Task: estimate the r2SCAN result for GeB3 (Imma).
Answer: isochoric molar heat capacity at 50 K 5.2 J/(mol K), isochoric molar heat capacity at 100 K 16.8 J/(mol K), isochoric molar heat capacity at 200 K 37.6 J/(mol K), isochoric molar heat capacity at 298 K 55.6 J/(mol K), isochoric molar heat capacity at 600 K 83.2 J/(mol K) and isochoric molar heat capacity at 1000 K 93.2 J/(mol K)

Q: What does PBEsol+DMFT give for a (100) slab of tetragonal RhCo (No. 141) (5.4 Å thick layer)?
A: The Sommerfeld parameter γ is 30.48 mJ/(mol K²).